First-principles data

According to r2SCAN with spin-orbit coupling, self-consistent, FePdPt (I4mm) has a self-consistent anisotropy constant K in r2SCAN of 2.68 MJ/m³ and a self-consistent anisotropy energy per magnetic atom in r2SCAN of 0.714 meV.